{"compound": "samarium iron aluminum sulfide Sm3FeAlS7", "space_group": "P63", "method": "r²SCAN", "Sm-projected ⟨ωph⟩ [cm⁻¹]": 102, "Fe-projected ⟨ωph⟩ [cm⁻¹]": 134, "Al-projected ⟨ωph⟩ [cm⁻¹]": 341, "S-projected ⟨ωph⟩ [cm⁻¹]": 239}